Calculated properties

ZrNiCuSi2 (space group I-4m2)
functional: HSE06
ΔE_f: -0.72 eV per atom

MgGeO3 (space group P21/m)
functional: r²SCAN+rVV10
ΔE_f: -2.34 eV per atom
measured: MgGeO3 (phase not stated): formation enthalpy = -1208.3 kJ/mol (298 K)

Cd1 Sb4 Si2 Zn1 (space group I-4)
functional: LDA
ΔE_f: 0.07 eV per atom

As1 Au1 C2 Ta4 (space group P-6m2)
functional: r²SCAN
ΔE_f: -0.57 eV per atom

As3 Cs1 Hg2 Mg2 (space group Pmmm)
functional: PBEsol+D3(BJ)
ΔE_f: -0.50 eV per atom

Bi1 O6 Os1 Sr2 (space group C2/m)
functional: r²SCAN
ΔE_f: -2.03 eV per atom

Pd3Si0.75P0.25 (space group Pnma), random alloy
functional: r²SCAN
ΔE_f: -0.58 eV per atom

As1 Ca2 La1 Mg2 O12 Si2 (space group I4_1/acd)
functional: r²SCAN
ΔE_f: -3.00 eV per atom

O4 Pb1 Sr3 (space group Amm2)
functional: HSE06
remark: doubtful: it includes the strain energy of another functional's geometry
ΔE_f: -2.31 eV per atom

C4 Co1 Li1 O4 (space group P-43m)
functional: r²SCAN
ΔE_f: -0.85 eV per atom

CH3BO2N2 (space group P2_1)
functional: HSE06+D3
ΔE_f: -0.96 eV per atom

Nb1 Ta1 Te4 (space group P1)
functional: r²SCAN+D4
ΔE_f: -0.49 eV per atom